Crystal, Symmetry, Method, Result
NbPdSi, Pnma, r²SCAN, "maximum zone-center phonon frequency without the nonanalytic correction 387 1/cm; lowest optic-mode frequency ω_opt,min 103 1/cm; RMS phonon frequency 239.1 1/cm"
BaPr₄Cu₄, Immm, r²SCAN+rVV10, "maximum zone-center phonon frequency without the nonanalytic correction 152 1/cm; lowest optic-mode frequency ω_opt,min 8 1/cm; frequency of Ba vibrating in phase with its periodic images 47 1/cm"